First-principles data

Q: What does PBEsol give for Cr2AsSb [Pmn2_1, orthorhombic]?
A: The volume of the unit cell (8 atoms) is 135.4 Å³ and the volume per atom is 16.93 Å³.

Task: estimate the MACE-MPA-0 (machine-learned potential) result for Th4SiGe3Se4 [C2/m, monoclinic].
Answer: unit cell volume 574.5 Å³, number of formula units Z 2 and volume per atom 23.94 Å³

Task: estimate the AM05 result for Tl2PbI2Cl2 [Cm, monoclinic].
Answer: conventional cell volume 576.7 Å³, number of atoms in the cell 14 and volume per atom 41.19 Å³

Task: estimate the PBEsol result for Ca2TiGeO6 [R-3, rhombohedral].
Answer: cell volume V (hexagonal axes) 321.6 Å³ and number of atoms in the cell 30

Q: What does PBEsol give for Hf2TaNbC4 [R-3m, rhombohedral]?
A: The conventional cell volume (hexagonal axes) is 277.0 Å³ and the number of formula units Z is 3.

Q: What does r2SCAN+rVV10 give for CsAg2I2Cl [P4/mmm]?
A: The unit cell volume is 204.5 Å³, the number of atoms in the cell is 6 and the volume per atom is 34.09 Å³.

Q: What does r2SCAN give for Ge2Te3 [P1]?
A: The volume of the unit cell (Z = 2) is 314.0 Å³.

Q: What does r2SCAN give for BaTaAg [Pmma]?
A: The unit cell volume is 1442 Å³, the number of atoms in the cell is 48 and the volume per atom is 30.04 Å³.

Task: estimate the optPBE-vdW result for ZrSnO4 [C2/m, monoclinic].
Answer: unit cell volume 359.5 Å³ and number of formula units Z 4

Q: What does PBE give for TaPtAl2 [I4/mmm, tetragonal]?
A: The volume of the unit cell is 127.5 Å³ and the number of formula units Z is 2.

Q: What does r2SCAN+rVV10 give for RaZrS3 [Pnma, orthorhombic]?
A: The unit cell volume (Z = 4) is 511.4 Å³.

Task: estimate the PBEsol result for Mn4Al [I4/m, tetragonal].
Answer: volume of the conventional unit cell 108.3 Å³, number of atoms in the cell 10 and volume per atom 10.83 Å³

Q: What does r2SCAN give for Cs2K2TeSe [Imma, orthorhombic]?
A: The volume of the conventional unit cell (24 atoms) is 1058 Å³.

Q: What does r2SCAN give for Mg8Si3GeO16 [Pm, monoclinic]?
A: The cell volume V is 291.6 Å³ and the number of atoms in the cell is 28.

Q: What does PET-OMat-S (machine-learned potential) give for MgCd5Ga2 [Amm2] (remark: doubtful: it relaxed to a cell whose proportions differ from the given one's by over 8%)?
A: The unit cell volume is 350.4 Å³ and the number of formula units Z is 2.

Task: estimate the PBE result for Be5Zr [P6/mmm, hexagonal].
Answer: unit-cell volume 62.31 Å³ and number of atoms in the cell 6

Task: estimate the LDA result for rock-salt PaC.
Answer: unit cell volume 125.1 Å³ and number of formula units Z 4

Q: What does r2SCAN+rVV10 give for CuPt3CrS5 [P-1, triclinic]?
A: The volume of the unit cell (40 atoms) is 703.6 Å³.

Q: What does r2SCAN+rVV10 give for CsNa5As2 [Immm, orthorhombic]?
A: The unit cell volume is 520.3 Å³ and the number of formula units Z is 2.

Q: What does HSE06 give for SrNi2Si2 [I4/mmm]?
A: The unit cell volume (Z = 2) is 168.3 Å³.

Q: What does r2SCAN0 give for Cs2CaClI3 [Immm]?
A: The cell volume is 649.2 Å³ and the number of atoms in the cell is 14.

Q: What does r2SCAN+rVV10 give for CrSe [P4/nmm, tetragonal]?
A: The unit cell volume (4 atoms) is 85.72 Å³.

Task: estimate the r2SCAN result for Ga4BSb5 [Imm2, orthorhombic].
Answer: unit cell volume (20 atoms) 528.4 Å³

Task: estimate the r2SCAN result for Rb2TlInBr4 [P2/m].
Answer: cell volume 314.3 Å³ and number of atoms in the cell 8

Task: estimate the r2SCAN result for Mg2ZnCd2O5 [Imm2].
Answer: unit cell volume 268.4 Å³ and number of atoms in the cell 20

Task: estimate the HSE06 result for Pb2TiReO6 [C2/m, monoclinic].
Answer: cell volume 247.8 Å³ and number of formula units Z 2

Q: What does r2SCAN give for Ba(O2)2 [I4_1/amd, tetragonal]?
A: The cell volume V is 802.2 Å³ and the number of formula units Z is 4.

Q: What does r2SCAN give for MoRu2B2 [Cmmm, orthorhombic]?
A: The unit-cell volume (10 atoms) is 108.8 Å³.

Q: What does r2SCAN+U give for Ag2CuNpO6 [C2/m]?
A: The unit cell volume is 264.0 Å³ and the number of formula units Z is 2.

Q: What does r2SCAN give for Mg16CdAl12 [I-43m, cubic]?
A: The volume of the unit cell is 1144 Å³ and the number of atoms in the cell is 58.

Q: What does PET-OMAD-S (machine-learned potential) give for CdZrCu4 [F-43m, cubic]?
A: The unit cell volume is 337.1 Å³, the number of atoms in the cell is 24 and the volume per atom is 14.04 Å³.

Task: estimate the r2SCAN+U result for NaCaUCl6 [P-31c, trigonal].
Answer: cell volume 526.3 Å³, number of atoms in the cell 18 and volume per atom 29.24 Å³